Computed values

[r²SCAN] Hf2Sc13 (space group No. 2): net magnetic moment μ = 0.00 μB per atom
[r²SCAN+rVV10] IrNi8Ta2 (space group No. 12), (001) biaxial strain, ε = -0.75%: computed bandgap energy = 0.00 eV
[r²SCAN] Cu8Al2Si (space group C2/m): net magnetic moment μ = 0.00 μB per atom
[r²SCAN] Ba5Cl2O9Ru2 (space group No. 194): phonon cutoff frequency = 765 cm-1, average phonon frequency ⟨ω⟩ = 258 cm-1, first-moment Debye temperature = 495 K, max. phononic bandgap width = 28 cm-1, E_ZPE = 48.0 meV per atom, isochoric specific heat capacity (298 K) = 0.345 kJ/(kg K)